DFT results

Calculations on orthorhombic potassium thallium ruthenium chloride KTl2RuCl6 in Pmmn, #59 with r2SCAN+rVV10 yield a main component V_zz of the EFG tensor at Ru of -18.4 ×10²¹ V/m², an asymmetry parameter of the electric field gradient at Ru of 0.14, an abs(C_Q) for Ru of 204 MHz and a highest zero-field quadrupole resonance frequency of the Ru nuclei of 61.1 MHz.
Calculations on MgTaNbO6 in P21212 with r²SCAN yield a static k value of 19.6.
With r²SCAN, we obtain for triclinic Zn2B2O5 in P-1, #2 an ε_∞ of 3.23, a lattice contribution to the permittivity ε_latt of 8.06, a refractive index (RI) of 1.80, a n_max − n_min of 0.094, a below-bandgap Fresnel reflectance of 0.081 and an electronic polarizability of 8.83 Å³ per formula unit.
Calculations on tetragonal intermetallic Nb2Co2GaBi in I-42d, #122 with r2SCAN+rVV10 (remark: doubtful) yield a m_e* of 1.26 m₀.
With HSE06, we obtain for orthorhombic LaPtGeSi in Cmcm, #63 a density of states within about 0.2 eV of the Fermi energy of 0.301 states/eV per atom.
With r²SCAN, we obtain for orthorhombic Sr3CaFePtO8 in Amm2, #38 a mean bond length at the Ca site for 9-fold coordination of 2.636 Å.
With r²SCAN, we obtain for Ga on Zn's site next to Ga on Zn's site in wurtzite ZnO in P63mc an E_bind (> 0 is attractive) for Ga_Zn^+ + Ga_Zn^+ ⇌ (Ga_Zn-Ga_Zn)^2+ of -0.54 eV.
Calculations on tetragonal aluminum bismuth arsenide Al2BiAs in P-4m2, #115 with ensemble Monte Carlo (on r2SCAN's valleys corrected by HSE06) yield an electron drift velocity reduction from E_peak to 2E_peak of 11 %, an electron peak velocity v_peak of 1.73 10⁷ cm/s, an electric field to reach 90% of the maximum electron drift velocity of 3.7 kV/cm and a MC-simulated electron mobility μ_n along the applied field of 7900 cm² V⁻¹ s⁻¹.
With r2SCAN+rVV10, we obtain for tetragonal YBi2Cu2O4Se2 in I4/mmm, #139 a per cent change in a-axis length for a unit-cell volume change of 1 per cent of 0.20 and a Δc/c_0 in percent at a ΔV/V_0 of 1% of 0.61.
With HSE06, we obtain for Cs2SrV3F12 in C2/m a maximum magnitude of the atomic-sphere moment μ(V) of 2.18 μ_B.
With r²SCAN, we obtain for tetragonal intermetallic Fe3RhAl4 in P4/mmm, #123 a cohesive energy (E_coh) of 4.65 eV/atom and a density of 6.17 g cm⁻³.
With r²SCAN, we obtain for hexagonal intermetallic LaRh3Pd2 in P6/mmm, #191 an avg. Bader vol. (La) of 20.1 Å^3, an avg. Bader vol. (Rh) of 17.7 Å^3 and an avg. Bader vol. (Pd) of 16.4 Å^3.
With r²SCAN, we obtain for rhombohedral InHf2(PO4)3 in R-3c, #167 a d_NN(P–O) of 1.53 Å, a d_NN(Hf–O) of 2.05 Å and a d_NN(In–O) of 2.90 Å.
Calculations on tetragonal neodymium nickel silicide NdNi2Si2 in I4/mmm, #139 with r²SCAN yield an imaginary dielectric function ε_2 (interband only) at 3 eV of 9.9 and an imaginary dielectric function ε_2 (interband only) at 5 eV of 8.8.
With r2SCAN+rVV10, we obtain for F-43m GaSb(110) on P42/nmc HfO2(100), fit 3 a work of separation (WoS) of 0.602 J/m^2, a shortest interfacial contact distance of 1.82 Å and an interfacial dipole energy of 1.21 eV.
Calculations on 1T'-MoTe2(001)/rhombohedral AgScO2(0001) with r2SCAN+rVV10 with HSE06 band edges (remark: this method failed a lab check: a barrier's change between two metals on one substrate) yield a Φ_Bn of 2.94 eV and a Φ_Bp of 0.58 eV.
With r2SCAN+rVV10, we obtain for trigonal W2MoTe2Se4 in P3m1, #156 an in-plane electron effective mass m*_ab of 0.34 m₀ and an electron mass parallel to the c-axis of 8.4 m₀.
Calculations on orthorhombic lithium zinc vanadium oxide LiZnVO4 in Imma, #74 with r²SCAN yield a computed band-gap energy of 3.00 eV.
With r²SCAN, we obtain for tetragonal silver arsenide Ag3As in I4/mmm, #139 a wavelength of the reflectance dip of 600 nm and a dip reflectance of 52 %.
With r2SCAN+U, we obtain for triclinic francium cobalt fluoride FrCoF6 in P-1, #2 an electron effective mass along a direction 10° from [111] of 14 m₀.
With r2SCAN+U, we obtain for FeTi4(PO4)6 in P-1 (at 600 K) a lattice thermal conductivity of 1.7 W m⁻¹ K⁻¹, a phonon thermal conductivity of the isotopically pure crystal of 1.7 W m⁻¹ K⁻¹, a phonon thermal conductivity for a grain size of 100 nm of 1.6 W m⁻¹ K⁻¹, a thermal diffusivity due to phonons of 0.60 mm²/s, a constant-volume volumetric heat capacity ρc_v of 2.83 MJ/(m³ K) and an anharmonic linewidth/frequency (heat-capacity-weighted, %) of 7.1.
With HSEsol, we obtain for hexagonal intermetallic FeAl5 in P-62m, #189 a largest local spin magnetic moment μ_spin of 2.448 μ_B.
Calculations on trigonal Bi2GeN2O2 in P-3m1, #164 with GW (G0W0@r2SCAN) yield a computed band-gap energy of 1.82 eV.
With r²SCAN, we obtain for rhombohedral intermetallic Sc4Ru3Sn in R-3m, #166 (remark: metallic, and in good metals electrons carry most of the heat) a Pugh's ratio B/G of 2.61, a P-wave velocity V_P of 5.30 km/s, a v_t of 2.67 km/s, a mean sound velocity v_m of 3.00 km/s, a Debye temperature T_D of 343 K and a κ_ph,min of 0.87 W m⁻¹ K⁻¹.
Calculations on monoclinic zinc manganese iodide Zn2MnI6 in C2/m, #12 with HSE06 yield a computed band-gap energy of 2.91 eV.
With r²SCAN, we obtain for cuspidine-type Gd4Ga2O9 (at 300 K) a cubic anharmonic force as a percentage of the harmonic force at classical thermal displacements of 15, a percentage share of four-phonon interactions in the scattering of heat-conducting phonons of 6 and a tunnelling contribution as a percentage of thermal conductivity of 20.
Calculations on TiCr2Ir3 in P2/c with r²SCAN yield a largest atom-resolved magnetic moment of 2.67 μ_B, a saturation magnetic polarisation J_s of 0.00 T, an absolute spin polarisation at the Fermi level of 0.00 % and an energy of the lowest non-ferromagnetic order relative to the ferromagnetic state of -233 meV per magnetic atom.
With r²SCAN, we obtain for BaTiN2 in P4/nmm an energy above the hull (EAH) of 0.0 meV per atom, a cohesive energy (E_coh) of 5.60 eV/atom and a density of 5.55 g cm⁻³.
Calculations on Sr2Fe2Ge2N in C2/m with r²SCAN yield an elastic constant C44 of 47.6 GPa, an elastic constant C55 of 31.7 GPa, an elastic constant C66 of 47.5 GPa, an elastic constant C15 of -6.1 GPa, an elastic constant C25 of 7.0 GPa and an elastic constant C35 of -22.4 GPa.
Calculations on monoclinic Al4InGaP4As2 in Cm, #8 with PBEsol yield a hole conductivity effective mass (directional harmonic mean) of 0.257 m₀.
With r²SCAN, we obtain for orthorhombic intermetallic Fe5NiPt4 in Pmmm, #47 an elastic constant C11 of 374 GPa, an elastic constant C12 of 161 GPa, an elastic constant C13 of 104 GPa, an elastic constant C22 of 309 GPa, an elastic constant C23 of 171 GPa and an elastic constant C33 of 346 GPa.
With r2SCAN+rVV10, we obtain for monoclinic thallium tantalum selenide Tl5TaSe6 in C2/m, #12 a wavelength of the reflectance dip of 430 nm and a dip reflectance of 34 %.